DFT results

Formula & Symmetry & Theory & Remark & Result \\
\hline
Ga4Sb3As & P-43m & r²SCAN + spin-orbit coupling & The undoped crystal's own electrons and holes change the coefficient by 10 μV/K or more up to 10¹⁹ per cm³ at 300 K, up to 10¹⁹ at 600 K and up to 10²⁰ at 900 K, and the second set's often at heavier doping and lower temperature too. Those values, of which some even have their sign reversed, hang on the overlap, and on giving electrons and holes the same relaxation time. r2SCAN can close a real gap. HSE06 gives these bands a gap of 0.27 eV & undoped Seebeck coefficient at 300 K -4 μV K⁻¹; undoped Seebeck coefficient at 600 K -7 μV K⁻¹; undoped Seebeck coefficient at 900 K -8 μV K⁻¹ \\
BaAu2 & P6/mmm, #191 & r²SCAN + spin-orbit coupling & The undoped crystal's own electrons and holes change the coefficient by 10 μV/K or more up to 10²¹ per cm³ at 300 K, up to 10²¹ at 600 K and up to 10²¹ at 900 K, and the second set's often at heavier doping and lower temperature too. Those values, of which some even have their sign reversed, hang on the overlap, and on giving electrons and holes the same relaxation time. r2SCAN can close a real gap. HSE06 gives these bands no gap & a-axis Seebeck coefficient α_a (undoped, T = 300 K) -6 μV K⁻¹; a-axis Seebeck coefficient α_a (undoped, T = 600 K) -12 μV K⁻¹; a-axis Seebeck coefficient α_a (undoped, T = 900 K) -16 μV K⁻¹; intrinsic c-axis thermopower at 300 K -8 μV K⁻¹; intrinsic c-axis thermopower at 600 K -15 μV K⁻¹; intrinsic c-axis thermopower at 900 K -20 μV K⁻¹ \\
CaYAgSe3 & P21/m, #11 & HSE06 + spin-orbit coupling & - & undoped Seebeck coefficient at 900 K -326 μV K⁻¹ \\
Ag2HgSnS4 & Pmn21, #31 & r²SCAN + spin-orbit coupling & The undoped crystal's own electrons and holes change the coefficient by 10 μV/K or more up to 10¹⁹ per cm³ at 600 K and up to 10¹⁹ at 900 K, and the second set's often at heavier doping and lower temperature too. Those values, of which some even have their sign reversed, hang on the gap, and on giving electrons and holes the same relaxation time. r2SCAN usually makes a gap too narrow. HSE06 gives these bands a gap of 1.04 eV & undoped Seebeck coefficient at 300 K -476 μV K⁻¹; undoped Seebeck coefficient at 600 K -259 μV K⁻¹; undoped Seebeck coefficient at 900 K -184 μV K⁻¹ \\
PdGeO4 & C2/m, #12 & r²SCAN + spin-orbit coupling & - & undoped Seebeck coefficient at 900 K -461 μV K⁻¹ \\
KY2CuS4 & Cmcm, #63 & r²SCAN + spin-orbit coupling & The undoped crystal's own electrons and holes change the coefficient by 10 μV/K or more up to 10¹⁸ per cm³ at 900 K, and the second set's often at heavier doping and lower temperature too. Those values hang on the gap, and on giving electrons and holes the same relaxation time. r2SCAN usually makes a gap too narrow & undoped Seebeck coefficient at 600 K -393 μV K⁻¹; undoped Seebeck coefficient at 900 K -355 μV K⁻¹ \\
BaZnGe & P63/mmc, #194 & HSE06 + spin-orbit coupling & - & undoped Seebeck coefficient at 300 K -2 μV K⁻¹; undoped Seebeck coefficient at 600 K -2 μV K⁻¹; undoped Seebeck coefficient at 900 K -1 μV K⁻¹ \\
Sr3Si2As4 & C2/c, #15 & HSE06 + spin-orbit coupling & - & Seebeck coefficient S of the undoped material in its most conductive direction at 900 K -804 μV K⁻¹; undoped Seebeck coefficient along the second-best conducting direction at 900 K -370 μV K⁻¹; Seebeck coefficient S of the undoped material at 900 K along the principal axis of lowest conductivity 73 μV K⁻¹ \\
Bi2Se2S & R-3m, #166 & HSE06 + spin-orbit coupling & - & a-axis Seebeck coefficient α_a (undoped, T = 300 K) -114 μV K⁻¹; a-axis Seebeck coefficient α_a (undoped, T = 600 K) -94 μV K⁻¹; a-axis Seebeck coefficient α_a (undoped, T = 900 K) -82 μV K⁻¹; intrinsic c-axis thermopower at 300 K 13 μV K⁻¹; intrinsic c-axis thermopower at 600 K 39 μV K⁻¹; intrinsic c-axis thermopower at 900 K 110 μV K⁻¹ \\
rock-salt strontium polonide & - & HSE06 + spin-orbit coupling & - & undoped Seebeck coefficient at 900 K -121 μV K⁻¹ \\
Li2BaMg2Ge2 & R-3m & HSE06 + spin-orbit coupling & - & undoped Seebeck coefficient at 300 K -55 μV K⁻¹; undoped Seebeck coefficient at 600 K -49 μV K⁻¹; undoped Seebeck coefficient at 900 K -46 μV K⁻¹ \\
BaAu2Te2 & I41/amd, #141 & HSE06 + spin-orbit coupling & - & undoped Seebeck coefficient at 900 K -340 μV K⁻¹ \\
Nb3S5 & P1, #1 & r²SCAN + spin-orbit coupling & The undoped crystal's own electrons and holes change the coefficient by 10 μV/K or more up to 10²⁰ per cm³ at 300 K, up to 10²⁰ at 600 K and up to 10²¹ at 900 K, and the second set's often at heavier doping and lower temperature too. Those values hang on the overlap, and on giving electrons and holes the same relaxation time. r2SCAN can close a real gap. HSE06 gives these bands no gap & undoped Seebeck coefficient at 300 K 5 μV K⁻¹; undoped Seebeck coefficient at 600 K 23 μV K⁻¹; undoped Seebeck coefficient at 900 K 50 μV K⁻¹ \\
rubidium diuranate & P21/c, #14 & r²SCAN + spin-orbit coupling & - & Seebeck coefficient S of the undoped material in its most conductive direction at 900 K -129 μV K⁻¹; undoped Seebeck coefficient along the second-best conducting direction at 900 K -348 μV K⁻¹; Seebeck coefficient S of the undoped material at 900 K along the principal axis of lowest conductivity 992 μV K⁻¹ \\
NaCdAs & Pnma, #62 & r²SCAN + spin-orbit coupling & The undoped crystal's own electrons and holes change the coefficient by 10 μV/K or more up to 10¹⁹ per cm³ at 300 K, up to 10¹⁹ at 600 K and up to 10²⁰ at 900 K, and the second set's often at heavier doping and lower temperature too. Those values, of which some even have their sign reversed, hang on the gap, and on giving electrons and holes the same relaxation time. r2SCAN can close a real gap. HSE06 gives these bands a gap of 0.14 eV & intrinsic c-axis thermopower at 900 K -100 μV K⁻¹ \\
Cu2SnTe3 & Imm2 & r²SCAN + spin-orbit coupling & The undoped crystal's own electrons and holes change the coefficient by 10 μV/K or more up to 10²⁰ per cm³ at 300 K, up to 10²⁰ at 600 K and up to 10²¹ at 900 K, and the second set's often at heavier doping and lower temperature too. Those values, of which some even have their sign reversed, hang on the overlap, and on giving electrons and holes the same relaxation time. r2SCAN can close a real gap. HSE06 gives these bands no gap & a-axis Seebeck coefficient α_a (undoped, T = 300 K) 0 μV K⁻¹; a-axis Seebeck coefficient α_a (undoped, T = 600 K) -5 μV K⁻¹; a-axis Seebeck coefficient α_a (undoped, T = 900 K) -9 μV K⁻¹; intrinsic S_bb(300 K) -11 μV K⁻¹; intrinsic S_bb(600 K) -35 μV K⁻¹; intrinsic S_bb(900 K) -57 μV K⁻¹ \\
BaCaAs2 & P-62m, #189 & r²SCAN + spin-orbit coupling & The undoped crystal's own electrons and holes change the coefficient by 10 μV/K or more up to 10¹⁹ per cm³ at 300 K, up to 10²⁰ at 600 K and up to 10²⁰ at 900 K, and the second set's often at heavier doping and lower temperature too. Those values, of which some even have their sign reversed, hang on the gap, and on giving electrons and holes the same relaxation time. r2SCAN usually makes a gap too narrow. HSE06 gives these bands a gap of 0.46 eV & a-axis Seebeck coefficient α_a (undoped, T = 300 K) 317 μV K⁻¹; a-axis Seebeck coefficient α_a (undoped, T = 600 K) 285 μV K⁻¹; a-axis Seebeck coefficient α_a (undoped, T = 900 K) 272 μV K⁻¹; intrinsic c-axis thermopower at 300 K -370 μV K⁻¹; intrinsic c-axis thermopower at 600 K -280 μV K⁻¹; intrinsic c-axis thermopower at 900 K -237 μV K⁻¹ \\
BaSn & Cmcm & HSE06 + spin-orbit coupling & - & intrinsic c-axis thermopower at 300 K -2 μV K⁻¹; intrinsic c-axis thermopower at 600 K -5 μV K⁻¹; intrinsic c-axis thermopower at 900 K -15 μV K⁻¹ \\
ZrCuSiAs-type LaZnAsO & P4/nmm, #129 & r²SCAN + spin-orbit coupling & The undoped crystal's own electrons and holes change the coefficient by 10 μV/K or more up to 10¹⁸ per cm³ at 900 K, and the second set's often at heavier doping and lower temperature too. Those values hang on the gap, and on giving electrons and holes the same relaxation time. r2SCAN usually makes a gap too narrow. HSE06 gives these bands a gap of 1.21 eV & undoped Seebeck coefficient at 600 K -264 μV K⁻¹; undoped Seebeck coefficient at 900 K -176 μV K⁻¹ \\
BaSrAs2 & P-62m, #189 & HSE06 + spin-orbit coupling & - & a-axis Seebeck coefficient α_a (undoped, T = 600 K) 218 μV K⁻¹; a-axis Seebeck coefficient α_a (undoped, T = 900 K) 215 μV K⁻¹; intrinsic c-axis thermopower at 600 K -590 μV K⁻¹; intrinsic c-axis thermopower at 900 K -496 μV K⁻¹ \\
AgAlSnS4 & Imma, #74 & r²SCAN + spin-orbit coupling & The undoped crystal's own electrons and holes change the coefficient by 10 μV/K or more up to 10¹⁹ per cm³ at 900 K, and the second set's often at heavier doping and lower temperature too. Those values hang on the gap, and on giving electrons and holes the same relaxation time. r2SCAN usually makes a gap too narrow. HSE06 gives these bands a gap of 1.41 eV & a-axis Seebeck coefficient α_a (undoped, T = 600 K) -365 μV K⁻¹; a-axis Seebeck coefficient α_a (undoped, T = 900 K) -250 μV K⁻¹; intrinsic S_bb(600 K) -399 μV K⁻¹; intrinsic S_bb(900 K) -267 μV K⁻¹; intrinsic c-axis thermopower at 600 K -327 μV K⁻¹; intrinsic c-axis thermopower at 900 K -237 μV K⁻¹ \\
AgMgGaTe3 & Cm, #8 & HSE06 + spin-orbit coupling & - & Seebeck coefficient S of the undoped material in its most conductive direction at 600 K -164 μV K⁻¹; Seebeck coefficient S of the undoped material in its most conductive direction at 900 K -146 μV K⁻¹; undoped Seebeck coefficient along the second-best conducting direction at 600 K -495 μV K⁻¹; undoped Seebeck coefficient along the second-best conducting direction at 900 K -314 μV K⁻¹; Seebeck coefficient S of the undoped material at 600 K along the principal axis of lowest conductivity -890 μV K⁻¹; Seebeck coefficient S of the undoped material at 900 K along the principal axis of lowest conductivity -612 μV K⁻¹ \\
Ca3AlAs3 & Pnma, #62 & HSE06 + spin-orbit coupling & - & undoped Seebeck coefficient at 600 K -507 μV K⁻¹; undoped Seebeck coefficient at 900 K -447 μV K⁻¹ \\
Nb3Sb2Te5 & I-43m, #217 & HSE06 + spin-orbit coupling & - & undoped Seebeck coefficient at 600 K -80 μV K⁻¹; undoped Seebeck coefficient at 900 K 99 μV K⁻¹ \\
Ag2InAlSe4 & I-4, #82 & HSE06 + spin-orbit coupling & - & a-axis Seebeck coefficient α_a (undoped, T = 900 K) -682 μV K⁻¹; intrinsic c-axis thermopower at 900 K -672 μV K⁻¹ \\
Cu2InGaO4 & P-3m1, #164 & r²SCAN + spin-orbit coupling & The undoped crystal's own electrons and holes change the coefficient by 10 μV/K or more up to 10¹⁸ per cm³ at 600 K and up to 10¹⁹ at 900 K, and the second set's often at heavier doping and lower temperature too. Those values, of which some even have their sign reversed, hang on the gap, and on giving electrons and holes the same relaxation time. r2SCAN usually makes a gap too narrow. HSE06 gives these bands a gap of 1.86 eV & undoped Seebeck coefficient at 600 K -404 μV K⁻¹; undoped Seebeck coefficient at 900 K -251 μV K⁻¹ \\
Ba3Sn2 & P43212, #96 & r²SCAN + spin-orbit coupling & The undoped crystal's own electrons and holes change the coefficient by 10 μV/K or more up to 10¹⁹ per cm³ at 600 K and up to 10²⁰ at 900 K, and the second set's often at heavier doping and lower temperature too. Those values, of which some even have their sign reversed, hang on the gap, and on giving electrons and holes the same relaxation time. r2SCAN usually makes a gap too narrow. HSE06 gives these bands a gap of 0.71 eV & undoped Seebeck coefficient at 300 K -324 μV K⁻¹; undoped Seebeck coefficient at 600 K -161 μV K⁻¹; undoped Seebeck coefficient at 900 K -106 μV K⁻¹ \\
SnGe2Si & I-42d & r²SCAN + spin-orbit coupling & The undoped crystal's own electrons and holes change the coefficient by 10 μV/K or more up to 10¹⁸ per cm³ at 600 K and up to 10¹⁹ at 900 K, and the second set's often at heavier doping and lower temperature too. Those values, of which some even have their sign reversed, hang on the gap, and on giving electrons and holes the same relaxation time. r2SCAN usually makes a gap too narrow. HSE06 gives these bands a gap of 0.92 eV & a-axis Seebeck coefficient α_a (undoped, T = 300 K) -425 μV K⁻¹; a-axis Seebeck coefficient α_a (undoped, T = 600 K) -253 μV K⁻¹; a-axis Seebeck coefficient α_a (undoped, T = 900 K) -184 μV K⁻¹; intrinsic c-axis thermopower at 300 K -229 μV K⁻¹; intrinsic c-axis thermopower at 600 K -116 μV K⁻¹; intrinsic c-axis thermopower at 900 K -80 μV K⁻¹ \\
BiGeTe3 & C2/m & r²SCAN + spin-orbit coupling & The undoped crystal's own electrons and holes change the coefficient by 10 μV/K or more up to 10²⁰ per cm³ at 300 K, up to 10²¹ at 600 K and up to 10²¹ at 900 K, and the second set's often at heavier doping and lower temperature too. Those values, of which some even have their sign reversed, hang on the overlap, and on giving electrons and holes the same relaxation time. r2SCAN can close a real gap. HSE06 gives these bands no gap & Seebeck coefficient S of the undoped material at 300 K along the principal axis of lowest conductivity 55 μV K⁻¹ \\
Bi2Te2Se & P21/m, #11 & HSE06 + spin-orbit coupling & - & Seebeck coefficient S of the undoped material at 900 K along the principal axis of lowest conductivity 26 μV K⁻¹ \\
stannite-type silver zinc tin sulfide & - & r²SCAN + spin-orbit coupling & The undoped crystal's own electrons and holes change the coefficient by 10 μV/K or more up to 10¹⁸ per cm³ at 600 K and up to 10¹⁹ at 900 K, and the second set's often at heavier doping and lower temperature too. Those values, of which some even have their sign reversed, hang on the gap, and on giving electrons and holes the same relaxation time. r2SCAN usually makes a gap too narrow. HSE06 gives these bands a gap of 1.34 eV & a-axis Seebeck coefficient α_a (undoped, T = 600 K) -413 μV K⁻¹; a-axis Seebeck coefficient α_a (undoped, T = 900 K) -275 μV K⁻¹; intrinsic c-axis thermopower at 600 K -322 μV K⁻¹; intrinsic c-axis thermopower at 900 K -238 μV K⁻¹ \\
YBiSe3 & P21/m, #11 & r²SCAN + spin-orbit coupling & The undoped crystal's own electrons and holes change the coefficient by 10 μV/K or more up to 10¹⁸ per cm³ at 900 K, and the second set's often at heavier doping and lower temperature too. Those values hang on the gap, and on giving electrons and holes the same relaxation time. r2SCAN usually makes a gap too narrow. HSE06 gives these bands a gap of 1.04 eV & Seebeck coefficient S of the undoped material in its most conductive direction at 600 K 77 μV K⁻¹; Seebeck coefficient S of the undoped material in its most conductive direction at 900 K -297 μV K⁻¹; undoped Seebeck coefficient along the second-best conducting direction at 600 K -412 μV K⁻¹; Seebeck coefficient S of the undoped material at 600 K along the principal axis of lowest conductivity 281 μV K⁻¹; Seebeck coefficient S of the undoped material at 900 K along the principal axis of lowest conductivity 308 μV K⁻¹ \\